Computed values

1. triclinic CsTlCo2Cl8 [P-1, No. 2]: r2SCAN+U+rVV10 volume 30 Å³/atom
2. trigonal Li2MgSe2 [P-3m1, No. 164]: r2SCAN meta-GGA electronic permittivity by r2SCAN 4.82